r2SCAN+U run on Ac6PuO12 [R-3] finished: electric field gradient Vzz at Ac = -38.6 ×10²¹ V/m², asymmetry parameter η of the Ac EFG tensor = 0.63
r2SCAN+U run on monoclinic BaMgCoF6 [C2/c, no. 15] finished: electric field gradient Vzz at Ba = -6.95 ×10²¹ V/m², asymmetry parameter η of the Ba EFG tensor = 0.02, size of the Ba NMR quadrupolar coupling CQ = 39.7 MHz, highest-frequency Ba NQR line = 19.8 MHz, electric field gradient Vzz at Mg = -0.093 ×10²¹ V/m², asymmetry parameter η of the Mg EFG tensor = 0.83
r2SCAN+U run on rhombohedral bismuth nickel manganese oxide [R3, no. 146] finished: electric field gradient Vzz at Ni = 0.08 ×10²¹ V/m², asymmetry parameter η of the Ni EFG tensor = 0.00, size of the Ni NMR quadrupolar coupling CQ = 0.312 MHz, highest-frequency Ni NQR line = 0.156 MHz, electric field gradient Vzz at Mn = 0.40 ×10²¹ V/m², asymmetry parameter η of the Mn EFG tensor = 0.00
DFT (r2SCAN) run on monoclinic Hf2Ti3C4 [C2/m, no. 12] finished: electric field gradient Vzz at Hf = -19.9 ×10²¹ V/m², asymmetry parameter η of the Hf EFG tensor = 0.55, size of the Hf NMR quadrupolar coupling CQ = 1622 MHz, highest-frequency Hf NQR line = 336 MHz
r2SCAN+rVV10 run on rhombohedral BaHf4Se8 [R-3m, no. 166] finished: electric field gradient Vzz at Ba = -7.93 ×10²¹ V/m², asymmetry parameter η of the Ba EFG tensor = 0.00, size of the Ba NMR quadrupolar coupling CQ = 45.3 MHz, highest-frequency Ba NQR line = 22.6 MHz
r2SCAN+U run on cubic Ni2Sc2O7 [Fd-3m, no. 227] finished: electric field gradient Vzz at Ni = 1.02 ×10²¹ V/m², asymmetry parameter η of the Ni EFG tensor = 0.00, size of the Ni NMR quadrupolar coupling CQ = 4.00 MHz, highest-frequency Ni NQR line = 2.00 MHz, electric field gradient Vzz at Sc = -4.78 ×10²¹ V/m², asymmetry parameter η of the Sc EFG tensor = 0.00
DFT (r2SCAN) run on orthorhombic ZrTa14W [Cmmm, no. 65] finished: electric field gradient Vzz at W = -2.13 ×10²¹ V/m², asymmetry parameter η of the W EFG tensor = 0.68
r2SCAN+U run on Sr2CoWO6 [P21/c] finished: electric field gradient Vzz at Sr = -3.30 ×10²¹ V/m², asymmetry parameter η of the Sr EFG tensor = 0.62, size of the Sr NMR quadrupolar coupling CQ = 24.4 MHz, highest-frequency Sr NQR line = 3.93 MHz, electric field gradient Vzz at Co = 10.2 ×10²¹ V/m², asymmetry parameter η of the Co EFG tensor = 0.07
DFT (r2SCAN) run on orthorhombic BaMgPdZn2 [Imm2, no. 44] finished: electric field gradient Vzz at Ba = 2.99 ×10²¹ V/m², asymmetry parameter η of the Ba EFG tensor = 0.49, size of the Ba NMR quadrupolar coupling CQ = 17.1 MHz, highest-frequency Ba NQR line = 8.87 MHz, electric field gradient Vzz at Mg = 0.47 ×10²¹ V/m², asymmetry parameter η of the Mg EFG tensor = 0.97
DFT (r2SCAN) run on tetragonal CuMg2GaS4 [I-42m, no. 121] finished: electric field gradient Vzz at Cu = 2.08 ×10²¹ V/m², asymmetry parameter η of the Cu EFG tensor = 0.00, size of the Cu NMR quadrupolar coupling CQ = 11.1 MHz, highest-frequency Cu NQR line = 5.54 MHz, electric field gradient Vzz at Mg = -0.38 ×10²¹ V/m², asymmetry parameter η of the Mg EFG tensor = 0.00
DFT (r2SCAN) run on rhombohedral Sr2EuV2O8 [R-3m, no. 166] finished: electric field gradient Vzz at Sr = -11.0 ×10²¹ V/m², asymmetry parameter η of the Sr EFG tensor = 0.00, size of the Sr NMR quadrupolar coupling CQ = 80.8 MHz, highest-frequency Sr NQR line = 13.5 MHz, electric field gradient Vzz at Eu = -25.5 ×10²¹ V/m², asymmetry parameter η of the Eu EFG tensor = 0.00
DFT (r2SCAN) run on Zr5Co2Au [I4/mcm] finished: electric field gradient Vzz at Co = 2.74 ×10²¹ V/m², asymmetry parameter η of the Co EFG tensor = 0.92, size of the Co NMR quadrupolar coupling CQ = 27.8 MHz, highest-frequency Co NQR line = 5.43 MHz
DFT (r2SCAN) run on tetragonal Cu3CrS4 [I-42m, no. 121] finished: electric field gradient Vzz at Cr = -0.13 ×10²¹ V/m², asymmetry parameter η of the Cr EFG tensor = 0.00, size of the Cr NMR quadrupolar coupling CQ = 0.460 MHz, highest-frequency Cr NQR line = 0.230 MHz, electric field gradient Vzz at S = 0.68 ×10²¹ V/m², asymmetry parameter η of the S EFG tensor = 0.25
DFT (r2SCAN) run on YZr2Ir2In3 [Amm2] finished: electric field gradient Vzz at Y = 8.46 ×10²¹ V/m², asymmetry parameter η of the Y EFG tensor = 0.56, electric field gradient Vzz at Zr = 11.3 ×10²¹ V/m², asymmetry parameter η of the Zr EFG tensor = 0.17, size of the Zr NMR quadrupolar coupling CQ = 48.0 MHz, highest-frequency Zr NQR line = 14.3 MHz
r2SCAN+rVV10 run on alpha-CsPbI3 [Pm-3m] finished: electric field gradient Vzz at Cs = 0.00 ×10²¹ V/m², electric field gradient Vzz at Pb = 0.00 ×10²¹ V/m², electric field gradient Vzz at I = 32.5 ×10²¹ V/m², asymmetry parameter η of the I EFG tensor = 0.00, size of the I NMR quadrupolar coupling CQ = 541 MHz, highest-frequency I NQR line = 162 MHz
DFT (r2SCAN) run on LiPt3B [P-62m] finished: electric field gradient Vzz at Li = 0.13 ×10²¹ V/m², asymmetry parameter η of the Li EFG tensor = 0.02, size of the Li NMR quadrupolar coupling CQ = 0.125 MHz, highest-frequency Li NQR line = 0.063 MHz